{"formula": "ScHfSb2", "sg": "R-3m", "xc": "r²SCAN", "E above hull [meV/atom]": 68, "cohesive energy per atom [eV/atom]": 4.67, "Fermi-level density of states [per eV per atom]": 0.50, "unrenormalized Sommerfeld coefficient γ0 [mJ/(mol K²)]": 4.68, "density [g/cc]": 7.83, "formation energy per atom including spin-orbit coupling [eV/atom]": -0.805}
{"formula": "Mn2 Se6 Tl3 Zr1", "sg": "C2/m, #12", "xc": "r²SCAN+rVV10", "E above hull [meV/atom]": 20, "cohesive energy per atom [eV/atom]": 3.90, "Fermi-level density of states [per eV per atom]": 0.31, "unrenormalized Sommerfeld coefficient γ0 [mJ/(mol K²)]": 8.8, "density [g/cc]": 7.21, "formation energy per atom including spin-orbit coupling [eV/atom]": -0.852}
{"formula": "Al5 Ga1 N5 Sb1", "sg": "R3, #146", "xc": "PBEsol", "lowest Γ-point phonon frequency excluding acoustic modes (imaginary reported as negative) [1/cm]": 113.0, "linear CTE α_avg (300 K) [10⁻⁶/K]": 4.422, "overall Grueneisen parameter (T = 300 K)": 0.794, "heat capacity at 300 K under constant pressure [J/(mol K)]": 219.4, "S_298.15 [J/(mol K)]": 198.4}
{"formula": "Ba1 Te3", "sg": "P-42_1m, #113", "xc": "r²SCAN+rVV10", "vibrational entropy at 50 K [J/(mol K)]": 44.0, "vibrational entropy at 100 K [J/(mol K)]": 97.2, "vibrational entropy at 200 K [J/(mol K)]": 161.2, "vibrational entropy at 298 K [J/(mol K)]": 200.0, "vibrational entropy at 600 K [J/(mol K)]": 269.2, "vibrational entropy at 1000 K [J/(mol K)]": 320.0}
{"formula": "Fe1 O4 U1", "sg": "Pca2_1, #29", "xc": "r²SCAN+U", "Cv (T = 50 K) [J/(mol K)]": 19.8, "Cv (T = 100 K) [J/(mol K)]": 54.6, "Cv (T = 200 K) [J/(mol K)]": 101.4, "Cv (T = 298 K) [J/(mol K)]": 122.4, "Cv (T = 600 K) [J/(mol K)]": 141.6, "Cv (T = 1000 K) [J/(mol K)]": 146.4}
{"formula": "Sn5S6", "sg": "C2/m", "xc": "r²SCAN+rVV10", "vibrational entropy at 50 K [J/(mol K)]": 66, "vibrational entropy at 100 K [J/(mol K)]": 177, "vibrational entropy at 200 K [J/(mol K)]": 338, "vibrational entropy at 298 K [J/(mol K)]": 441, "vibrational entropy at 600 K [J/(mol K)]": 629, "vibrational entropy at 1000 K [J/(mol K)]": 769}
{"formula": "Ir1 Rh4 V1", "sg": "Cmmm, #65", "xc": "r²SCAN", "E above hull [meV/atom]": 0.0, "cohesive energy per atom [eV/atom]": 5.92, "Fermi-level density of states [per eV per atom]": 0.62, "unrenormalized Sommerfeld coefficient γ0 [mJ/(mol K²)]": 8.70, "density [g/cc]": 13.3, "formation energy per atom including spin-orbit coupling [eV/atom]": -0.328}
{"formula": "CsRb4K3I8", "sg": "R-3m", "xc": "r²SCAN+rVV10", "vibrational entropy at 50 K [J/(mol K)]": 245, "vibrational entropy at 100 K [J/(mol K)]": 477, "vibrational entropy at 200 K [J/(mol K)]": 741, "vibrational entropy at 298 K [J/(mol K)]": 899, "vibrational entropy at 600 K [J/(mol K)]": 1176, "vibrational entropy at 1000 K [J/(mol K)]": 1379}
{"formula": "Al3 Hf3 Pd2 Pt1", "sg": "P-6, #174", "xc": "r²SCAN", "E above hull [meV/atom]": 0.0, "cohesive energy per atom [eV/atom]": 5.75, "Fermi-level density of states [per eV per atom]": 0.47, "unrenormalized Sommerfeld coefficient γ0 [mJ/(mol K²)]": 9.90, "density [g/cc]": 10.92, "formation energy per atom including spin-orbit coupling [eV/atom]": -0.897}
{"formula": "P2 Ta1 V3", "sg": "I4mm, #107", "xc": "PBEsol+DMFT", "γ [mJ/(mol K²)]": 14.142}
{"formula": "Heusler TiCo2Si", "xc": "PBEsol+DMFT", "γ [mJ/(mol K²)]": 21.344}
{"formula": "Mg3Ga7", "sg": "C2/m", "xc": "r²SCAN", "E above hull [meV/atom]": 87, "cohesive energy per atom [eV/atom]": 2.55, "Fermi-level density of states [per eV per atom]": 0.33, "unrenormalized Sommerfeld coefficient γ0 [mJ/(mol K²)]": 7.8, "density [g/cc]": 5.18}
{"formula": "Al6 Pt1 Si4 Y2", "sg": "R-3m, #166", "xc": "r²SCAN", "E above hull [meV/atom]": 0.0, "cohesive energy per atom [eV/atom]": 4.74, "Fermi-level density of states [per eV per atom]": 0.21, "unrenormalized Sommerfeld coefficient γ0 [mJ/(mol K²)]": 6.5, "density [g/cc]": 4.25, "formation energy per atom including spin-orbit coupling [eV/atom]": -0.579}
{"formula": "B2 ScAg", "sg": "Pm-3m", "xc": "PET-OMAD-S (machine-learned potential)", "linear CTE α_avg (300 K) [10⁻⁶/K]": 15.50, "overall Grueneisen parameter (T = 300 K)": 1.925, "heat capacity at 300 K under constant pressure [J/(mol K)]": 49.32, "S_298.15 [J/(mol K)]": 80.18}
{"formula": "Mg6Ir2Rh", "case": "(0001) film, about 8 Å thick (on the ordered crystal's own axes), with Hg for the outermost Mg", "xc": "PBEsol+DMFT", "γ [mJ/(mol K²)]": 12.447}
{"formula": "Pd3 V13", "sg": "Amm2, #38", "xc": "r²SCAN", "E above hull [meV/atom]": 8, "cohesive energy per atom [eV/atom]": 4.69, "Fermi-level density of states [per eV per atom]": 0.82, "unrenormalized Sommerfeld coefficient γ0 [mJ/(mol K²)]": 30.9, "density [g/cc]": 7.51}
{"formula": "Ag2 Ni5 Sb1", "sg": "I4/mmm, #139", "xc": "PBEsol+DMFT", "γ [mJ/(mol K²)]": 22.824}
{"formula": "Sr2RhTiO6", "sg": "C2/m", "xc": "r²SCAN", "E above hull [meV/atom]": 0.0, "cohesive energy per atom [eV/atom]": 5.74, "Fermi-level density of states [per eV per atom]": 0.29, "unrenormalized Sommerfeld coefficient γ0 [mJ/(mol K²)]": 6.9, "density [g/cc]": 5.87}
{"formula": "Fe1 Ni4 Pt3", "sg": "C2/m, #12", "xc": "r²SCAN", "E above hull [meV/atom]": 80, "cohesive energy per atom [eV/atom]": 5.16, "Fermi-level density of states [per eV per atom]": 0.71, "unrenormalized Sommerfeld coefficient γ0 [mJ/(mol K²)]": 13.36, "density [g/cc]": 14.13, "formation energy per atom including spin-orbit coupling [eV/atom]": -0.112}
{"formula": "Nb2In5", "sg": "P4/mbm", "xc": "r²SCAN", "E above hull [meV/atom]": 0.0, "cohesive energy per atom [eV/atom]": 3.69, "Fermi-level density of states [per eV per atom]": 0.46, "unrenormalized Sommerfeld coefficient γ0 [mJ/(mol K²)]": 7.63, "density [g/cc]": 8.33}
{"formula": "ScUZr2N4", "sg": "P2/m", "xc": "r²SCAN", "E above hull [meV/atom]": 40, "cohesive energy per atom [eV/atom]": 6.91, "Fermi-level density of states [per eV per atom]": 0.28, "unrenormalized Sommerfeld coefficient γ0 [mJ/(mol K²)]": 5.36, "density [g/cc]": 8.63, "formation energy per atom including spin-orbit coupling [eV/atom]": -1.920}
{"formula": "Ge1 Si1", "sg": "I2_12_12_1, #24", "xc": "PBEsol", "lowest Γ-point phonon frequency excluding acoustic modes (imaginary reported as negative) [1/cm]": 93.90, "linear CTE α_avg (300 K) [10⁻⁶/K]": 3.668, "overall Grueneisen parameter (T = 300 K)": 0.531, "heat capacity at 300 K under constant pressure [J/(mol K)]": 43.18, "S_298.15 [J/(mol K)]": 51.82}
{"formula": "Ga1 Ir2", "sg": "C2/m, #12", "xc": "r²SCAN", "E above hull [meV/atom]": 47, "cohesive energy per atom [eV/atom]": 5.94, "Fermi-level density of states [per eV per atom]": 0.55, "unrenormalized Sommerfeld coefficient γ0 [mJ/(mol K²)]": 3.87, "density [g/cc]": 17.68, "formation energy per atom including spin-orbit coupling [eV/atom]": -0.233}
{"formula": "Mo3 V1", "sg": "Fm-3m, #225", "xc": "r²SCAN", "linear CTE α_avg (300 K) [10⁻⁶/K]": 5.108, "overall Grueneisen parameter (T = 300 K)": 1.545, "heat capacity at 300 K under constant pressure [J/(mol K)]": 93.16, "S_298.15 [J/(mol K)]": 105.80}